Simulation summary

Pb₄Sb₃ (R3̄m) was studied in r2SCAN, from the Fermi surface, where its average plasma frequency (r2SCAN) equals 4.58 eV.